Calculated properties

1. K3Au5In(001) surface (No. 74): r²SCAN+rVV10 surface energy per unit area 0.61 J/m2
2. Ac2Ir5B4 (Fmmm), (011) surface: DFT (PBE) surface energy per unit area 1.50 J/m2
3. RbAuO2 (No. 63): the Bethe-Salpeter equation (on r²SCAN's bands) BSE-calculated electron–hole binding energy of the lowest-lying spin-singlet exciton 2.157 eV, splitting between the lowest singlet and the first non-dark singlet 760 meV, singlet–triplet energy gap ΔE_ST 447.0 meV
4. CsICl2 (No. 166): a fit to the RPA's screening (on r²SCAN's bands) inverse screening length μ 1.22 Å⁻¹